Computed values

1. tetragonal iron aluminum silicide (Fe6AlSi) in P4/mmm: DFT (r2SCAN) unit-cell edge length a 3.613 Å, c lattice constant 7.226 Å
2. Sc2MgRh3 in P-3m1: DFT (r2SCAN) partial DOS of Sc 3d states at EF per eV and Sc atom 0.29, partial DOS of Rh 4d states at EF per eV and Rh atom 0.18
3. NiSc7Cl12 in R-3, (10-10) surface, ending in Cl over Cl, Cl, half a plane of Sc, ScCl, Cl, ScCl and NiSc, from the bulk band edges: hybrid DFT (HSE06) surface electron affinity χ 3.18 eV
4. xenotime ErO4P: DFT (r2SCAN) rms thermal displacement of Er atoms parallel to c at 298 K 0.051 Å, u_rms of Er perpendicular to c at 298 K 0.062 Å, rms thermal displacement of P atoms parallel to c at 298 K 0.049 Å, u_rms of P perpendicular to c at 298 K 0.062 Å, rms thermal displacement of O atoms parallel to c at 298 K 0.068 Å, u_rms of O perpendicular to c at 298 K 0.084 Å